DFT results

Calculations on GaAl4N5 [I-4] with DFT (PBEsol) yield a bulk modulus B of 199 GPa.
With HSE06 hybrid DFT, we obtain for KBiNb2O6 [P4mm] a bulk modulus B of 160 GPa.
With r2SCAN meta-GGA, we obtain for thortveitite (Sc2Si2O7) [C2/m] a bulk modulus B of 173 GPa.
Calculations on double perovskite La2MgZrO6 with r2SCAN meta-GGA yield a bulk modulus B of 148 GPa.
Calculations on W3SeO12 [R-3] with SevenNet-l3i5 (machine-learned potential) yield a bulk modulus B of 77 GPa.
Calculations on LaRuZn2 [Pnma] with r2SCAN meta-GGA yield a bulk modulus B of 86 GPa.
Calculations on Sc4Ti3WN8 [R-3m] with r2SCAN meta-GGA yield a bulk modulus B of 265 GPa.
With r2SCAN meta-GGA, we obtain for CaPdAu6 [P4/mmm] a bulk modulus B of 120 GPa.
Calculations on RuCo2Cu2Al5 [Amm2] with DFT (PBEsol) yield a bulk modulus B of 171 GPa.
Calculations on ScZrFe4 [F-43m] with r2SCAN meta-GGA yield a bulk modulus B of 131 GPa.
Calculations on Ga4AlSb5 [Cm] with PET-MAD-S 1.6 (machine-learned potential) yield a bulk modulus B of 49 GPa.
Calculations on KAcSeTe [R3m] with PET-OMat-S (machine-learned potential) yield a bulk modulus B of 25 GPa.
Calculations on Y2VRu3 [P6_3/mmc] with r2SCAN meta-GGA yield a bulk modulus B of 155 GPa.
Calculations on Y2MgIr4Si3 [P-4m2] with r2SCAN meta-GGA yield a bulk modulus B of 171 GPa.
With r2SCAN+rVV10, we obtain for CaRhBi2 [P4/nmm] a bulk modulus B of 54 GPa.
With r2SCAN meta-GGA, we obtain for Y4CuSeS2 [P2/m] a bulk modulus B of 81 GPa.
With r2SCAN+rVV10, we obtain for C7H11NO4S [P-1] a bulk modulus B of 15 GPa.
Calculations on Y2MgCu3Ge4 [P-4m2] with r2SCAN meta-GGA yield a bulk modulus B of 96 GPa.
With r2SCAN meta-GGA, we obtain for apatite-type Ba2La3Si3O12F a bulk modulus B of 108 GPa.
Calculations on Bi2Se2S [Immm] with r2SCAN+rVV10 yield a bulk modulus B of 35 GPa.
Calculations on In2UO6 [P321] with r2SCAN meta-GGA yield a bulk modulus B of 152 GPa.
With r2SCAN+D4, we obtain for Bi2OTeS [P4/nmm] a bulk modulus B of 62 GPa.
Calculations on Ba2MnSbO6 [I4/mmm] with r2SCAN+U yield a bulk modulus B of 134 GPa.
With SevenNet-0 (machine-learned potential), we obtain for MnCo2Mg3 [P4/mmm] (lattice parameters set to MnCo2Tl3 values) a bulk modulus B of 21 GPa.